SnSi4Ge5 (Imm2) by r2SCAN → hole effective mass (harmonic mean over directions) 0.147 m_e
KLuS₂(10-14) covered by ZnPtF₆(01-12) by r2SCAN+rVV10 with HSE06 band edges → hole barrier from ZnPtF₆ into KLuS₂ -3.48 eV, electron barrier from KLuS₂ into ZnPtF₆ -2.49 eV